DFT results

- CaGeN2 [I-42d], (101) surface, ending in half a plane of N over Ca, from the bulk band edges: HSE06 hybrid DFT surface ionisation energy 3.95 eV
- calcium gadolinium oxoborate [#8]: r2SCAN meta-GGA (remark: has imaginary modes) phonon ω_min (imaginary modes negative) -21 cm⁻¹, maximum phonon wavenumber 1365 cm⁻¹, ωLO,max at Γ 1357 cm⁻¹
- TmSeF [Pnma]: r2SCAN meta-GGA shortest Tm–F distance 2.23 angstrom, shortest Tm–Se distance 2.79 angstrom
- Ni3Al2Si3 [P4/nmm]: r2SCAN meta-GGA rigidity modulus 86 GPa, modulus of elasticity in tension 219 GPa
- C₄H₄N₈ [#14], 1.5 GPa: HSE06+BSE binding energy E_bind of the lowest momentum-direct exciton 1.492 eV, lowest bright exciton energy 2.527 eV
- SrIrIn₃Ga [#51]: r2SCAN meta-GGA ε2^inter(3 eV) 15, ε2^inter(5 eV) 7.6
- Lu₅In₃O [#140]: r2SCAN meta-GGA hyperbolic bandwidth 0.00 eV, average imaginary part of the interband relative permittivity (800–2500 nm) 38
- Y₈P₃NSe₃ [#166]: r2SCAN meta-GGA bulk resistivity times mean free path along the axis where the product is largest 38.0 ×10⁻¹⁶ Ω m²
- chalcostibite CuSbS2 [Pnma]: HSE06 hybrid DFT calculated width of the largest electronic gap close to EF 1.582 eV, calculated E_gap (HOMO-LUMO) 1.582 eV; vs experiment: band gap 1.5 eV (direct, p-type)
- SrO2 [Cmcm]: r2SCAN+D3(BJ) static relative permittivity 6.4
- VS₃ [#2]: optB88-vdW calculated VBM–CBM gap 0.00 eV
- α-trigermanium tetranitride, interstitial Ge, in equilibrium with the competing phases the host would decompose into: r2SCAN with HSE06 band edges defect formation energy at mid-gap 2.18 eV
- amorphous aluminum-oxygen (40 at.% Al and 60 at.% O), substitutional Si impurity at the O site, avg. over sites: HSE06 hybrid DFT (remark: this method missed its lab check; a learned potential made the glass) vertical transition level (-1 → 0) relative to the valence band maximum 3.30 eV, vertical transition level (-1 → 0), depth below the conduction band minimum 2.16 eV, vertical transition level (-2 → -1) relative to the valence band maximum 2.80 eV, vertical transition level (-2 → -1), depth below the conduction band minimum 2.66 eV
- BaCaTi₂O₆ [#123]: G0W0+BSE binding energy E_bind of the lowest momentum-direct exciton 0.497 eV, n_BSE(589 nm) 2.497
- Tb₂Mo₃Si₄ [#14]: r2SCAN meta-GGA 5d orbital population per Tb atom (occupied states) 2.4, terbium 5d band centre (filled states only, Fermi level at zero) -2.99 eV, 4d orbital population per Mo atom (occupied states) 5.4, molybdenum 4d band centre (filled states only, Fermi level at zero) -2.57 eV, 3p orbital population per Si atom (occupied states) 2.7, silicon 3p band centre (filled states only, Fermi level at zero) -3.53 eV
- LiBaCeBr6 [P-31c]: r2SCAN+U Vzz(Li) -0.011 ×10²¹ V/m², asymmetry parameter η of the Li EFG tensor 0.00, Li quadrupolar coupling constant CQ (absolute value) 0.010 MHz, Li NQR frequency ν_NQR (highest line) 0.005 MHz, Vzz(Ba) -0.98 ×10²¹ V/m², asymmetry parameter η of the Ba EFG tensor 0.00
- GeHfO₃ [#160]: SevenNet-0 (machine-learned potential) Voigt–Reuss–Hill shear modulus 44.68 GPa, E_VRH 118.0 GPa, elastic stiffness constant C11 203.8 GPa, elastic stiffness constant C12 106.3 GPa, elastic stiffness constant C13 67.49 GPa, elastic stiffness constant C33 134.9 GPa
- Cd(0001)/ZnWO₄(010) stack: r2SCAN+rVV10 (remark: this method failed a lab check: a work of adhesion's change between two substrates) work of separation 0.49 J/m2, work of adhesion (capped at twice the metal surface energy) 0.49 J/m2, contact angle 86 °
- rhombohedral cesium triiodogermanate: r2SCAN meta-GGA E_f -0.94 eV atom⁻¹
- C2H8Cl2MnN4O2 [Iba2]: r2SCAN+rVV10 elastic tensor component C11 36.2 GPa, elastic tensor component C12 27.2 GPa, elastic tensor component C13 8.8 GPa, elastic tensor component C22 49.9 GPa, elastic tensor component C23 8.2 GPa, elastic tensor component C33 31.9 GPa
- Cd₈Te₇Se [#216], Se vacancy, growth conditions most conducive to defect formation: r2SCAN+rVV10 with HSE06 band edges (remark: further charges may be stable) defect formation energy at mid-gap 1.44 eV
- Cu₂GaAlSe₂S₂ [#5]: r2SCAN meta-GGA NLO coefficient d_powder 10.2 pm/V, largest nonlinear optical coefficient d with fundamental and second harmonic polarised in the same direction 17.2 pm/V, Miller coefficient 0.041 pm/V
- silver tantalate [#167], substitutional N impurity at the O site, in equilibrium with the competing phases the host would decompose into: r2SCAN with HSE06 band edges (remark: further charges may be stable) defect formation energy at mid-gap 4.97 eV
- CrSn(PO₄)₂ [#11]: r2SCAN+U E_f -2.26 eV atom⁻¹